DFT results

Crystal & Symmetry & Functional & Result \\
\hline
Ag2Pd2SnSb & P4mm & HISS+SOC & volume of the conventional unit cell (Z = 1) 112.4 Å³; volume per atom 18.73 Å³ \\
Li2(HF2)F & R-3m & PBE & volume of the conventional unit cell (hexagonal axes, 18 atoms) 154.8 Å³ \\
TaW6Mo & P4/mmm & PBEsol & volume of the conventional unit cell 126.7 Å³; number of atoms in the cell 8 \\
MnHg4O5 & P3m1 & PBE+U & volume of the conventional unit cell (Z = 2) 352.8 Å³ \\
C10H6Al2F4N4 & C2/m & rVV10 & volume of the conventional unit cell 606.6 Å³; number of formula units Z 2 \\
NaLaZr2O6 & P4/mmm & r2SCAN & volume of the conventional unit cell (Z = 1) 139.4 Å³ \\
C12H36Br2P4Tc & I-42m & rVV10 & volume of the conventional unit cell 1053 Å³; number of atoms in the cell 110 \\
BiInSe3 & R3m & PET-OMat-S+D3(BJ) (machine-learned potential) & volume of the conventional unit cell (hexagonal axes) 398.4 Å³; number of atoms in the cell 15 \\
YRuPO & P4/nmm & SevenNet-0 (machine-learned potential) & volume of the conventional unit cell (8 atoms) 125.9 Å³ \\
Au5Pd & P4/mmm & r2SCAN+rVV10 & volume of the conventional unit cell (6 atoms) 100.7 Å³ \\
LiScSeS & R3m & r2SCAN & volume of the conventional unit cell (hexagonal axes, Z = 3) 255.1 Å³; volume per atom 21.26 Å³ \\
Fe7Co2 & P-3m1 & PBEsol & volume of the conventional unit cell 98.96 Å³; number of formula units Z 1 \\